{"compound": "orthorhombic LaMoN3", "space_group": "Ama2", "method": "r2SCAN", "effective hole mass parallel to a [m_e]": 0.45, "hole effective mass along the b axis [m_e]": 4.0, "hole effective mass along [001] [m_e]": 4.4}
{"compound": "La2FeN3", "space_group": "C2/c", "method": "r2SCAN", "m* of holes at 6° from the normal to (001) [m_e]": 1.8, "effective hole mass along a direction 6° from the a axis [m_e]": 3.0, "hole effective mass along the b axis [m_e]": 15}